Calculated properties

Crystal & Symmetry & System & Functional & Formation energy E$_f$ [eV] \\
\hline
Mg$_2$CrN$_3$ & #36 & neutral magnesium vacancy (V$_\text{Mg}$), Mg-rich limit & r2SCAN meta-GGA & 3.71 \\